Computed values

HgS (space group P42/mnm)
functional: DFT (PBEsol)
unit cell volume: 214.2 Å³
number of formula units Z: 4

InAl3SbAs3 (space group P1)
functional: DFT (PBEsol)
volume of the conventional unit cell (16 atoms): 409.1 Å³

Ga2TeS (space group R3m)
functional: PBEsol+D3(BJ)
unit-cell volume (hexagonal axes): 291.7 Å³
number of formula units Z: 3
volume per atom: 24.30 Å³

Ga₃Cs₂ (space group I4/mmm)
functional: DFT (r2SCAN)
conventional cell volume: 641.6 Å³
number of atoms in the cell: 20
volume per atom: 32.08 Å³